DFT results

Crystal	Space group	Theory	Result
LaAl₁₂O₁₉	No. 186	r²SCAN	relative change in cell parameter a (%) for a relative volume change of 1% 0.27; percent c-axis strain at 1% volumetric strain 0.46
Ge2SeS	R3m	r²SCAN+rVV10	relative change in cell parameter a (%) for a relative volume change of 1% -0.07; percent c-axis strain at 1% volumetric strain 1.14
Rb₃H₆TeO₆Cl₃	No. 167	r²SCAN	relative change in cell parameter a (%) for a relative volume change of 1% 0.17; percent c-axis strain at 1% volumetric strain 0.67
Ca₂AlNbO₆	No. 14	r²SCAN	relative change in cell parameter a (%) for a relative volume change of 1% 0.32; percent change in lattice parameter b per 1% change in volume 0.34; percent c-axis strain at 1% volumetric strain 0.34